- Sr$_3$Ca (space group No. 221): SevenNet-l3i5 (machine-learned potential) volume of the conventional unit cell 205.0 Å³, number of atoms in the cell 4
- AuScGe (space group No. 129): DFT (PBE) cell volume 132.7 Å³, number of formula units Z 2
- Ru$_3$YbB$_2$ (space group No. 191): DFT (r2SCAN) unit cell volume (Z = 1) 77.70 Å³
- CoPt2 (space group P-3m1): DFT (r2SCAN) unit cell volume 84.60 Å³, number of atoms in the cell 6, volume per atom 14.10 Å³
- ZnTlInSnP4 (space group I-4): HSE12s unit cell volume (Z = 2) 391.4 Å³
- BaSnO3 (space group P63/mmc): hybrid DFT (HSE06) conventional cell volume 300.8 Å³, number of atoms in the cell 20, volume per atom 15.04 Å³
- AlGa$_6$N$_6$Sb (space group No. 160): PET-MAD-S 1.6 (machine-learned potential) cell volume V (hexagonal axes) 565.0 Å³, number of formula units Z 3
- MoTiZrN$_3$ (space group No. 149): hybrid DFT (HSE06) cell volume (Z = 2) 125.7 Å³
- AgCo$_4$ (space group No. 71): MACE-MPA-0 (machine-learned potential) unit-cell volume (10 atoms) 125.5 Å³, volume per atom 12.55 Å³
- Rh$_2$YCa (space group No. 123): DFT (PBEsol) unit-cell volume (4 atoms) 77.12 Å³
- RuTiHf$_2$ (space group No. 123): DFT (r2SCAN) volume of the unit cell 73.03 Å³, number of atoms in the cell 4, volume per atom 18.26 Å³
- CaCdIn6 (space group Fm-3m): DFT (r2SCAN) unit cell volume (32 atoms) 816.6 Å³
- Hf5Si3 (space group P63/mcm): SevenNet-l3i5 (machine-learned potential) cell volume 297.0 Å³, number of formula units Z 2
- Na$_2$AlBZrO$_6$ (space group No. 160): DFT (PBE) volume of the conventional unit cell (hexagonal axes, Z = 3) 438.9 Å³
- IrBaK$_2$O$_5$ (space group No. 71): MACE-MPA-0 (machine-learned potential) unit cell volume (Z = 2) 301.9 Å³
- B2 TiZn (space group Pm-3m): MS2 cell volume 30.02 Å³, number of formula units Z 1, volume per atom 15.01 Å³
- Au$_3$TlSe$_2$ (space group No. 164): r2SCAN+rVV10 unit-cell volume 156.7 Å³, number of formula units Z 1, volume per atom 26.11 Å³
- NiPdFe (space group No. 107): hybrid DFT (HSE06) unit-cell volume (6 atoms) 78.13 Å³
- Cd$_2$Mg$_6$Ba (space group No. 123): DFT (r2SCAN) volume of the unit cell 236.3 Å³, number of formula units Z 1, volume per atom 26.26 Å³
- Sc$_3$SbSe$_3$Te$_3$ (space group No. 6): DFT (LDA) volume of the unit cell (Z = 1) 264.6 Å³, volume per atom 26.46 Å³
- hexagonal perovskite Ta$_4$Ba$_5$O$_{15}$: DFT (LDA) cell volume (Z = 1) 328.6 Å³, volume per atom 13.69 Å³
- SnTl$_3$K$_3$O$_8$ (space group No. 166): HSEsol unit cell volume (hexagonal axes) 709.6 Å³, number of atoms in the cell 45
- TaBa$_2$Se$_2$S$_2$ (space group No. 139): r2SCAN+rVV10 unit-cell volume 377.9 Å³, number of formula units Z 2
- Sc2ZrRu3 (space group P-3m1): DFT (r2SCAN) cell volume V (6 atoms) 99.48 Å³, volume per atom 16.58 Å³
- Li2O (space group Fm-3m): DFT (PBE) volume of the conventional unit cell (Z = 4) 98.93 Å³, volume per atom 8.245 Å³
- Sr2OTe (space group P4/nmm): TM unit cell volume (8 atoms) 215.0 Å³
- cubic GeTe: DFT (PBE) cell volume (Z = 4) 216.0 Å³
- SbAlN$_2$ (space group No. 26): LAK unit cell volume 134.3 Å³, number of atoms in the cell 8
- Ta$_4$Ge$_3$Sn (space group No. 6): DFT (PBEsol) conventional cell volume 149.2 Å³, number of atoms in the cell 8
- NiN$_2$H$_6$Br$_2$ (space group No. 12): r2SCAN+rVV10 unit cell volume (22 atoms) 255.4 Å³
- CsPt3Ga4 (space group P4/mmm): DFT (r2SCAN) unit cell volume 184.2 Å³, number of atoms in the cell 8
- NbLi (space group Pm-3m): DFT (PBEsol) unit cell volume (Z = 1) 29.55 Å³